formula, space group, method, ε1 at 633 nm, imaginary part of the dielectric constant at a wavelength of 633 nm
Tb2Rh3Si5, C2/c, DFT-r2SCAN, 4.4, 16
Mg8Pt2Si, Immm, DFT-r2SCAN, -4.6, 17
LaYPdPt, Amm2, DFT-r2SCAN, 4.2, 15
La3In2Al4, C2/m, DFT-r2SCAN, 3.2, 16